{"compound": "CuBaKBr₄", "space_group": "P2₁/m", "method": "r2SCAN+rVV10", "theoretical energy band gap [eV]": 2.81}